Calculated properties

GaPdNb (No. 194) was studied in SevenNet-0 (machine-learned potential), where its frequency of the lowest Γ-point optical mode (negative values denote imaginary frequencies) equals 71.40 1/cm.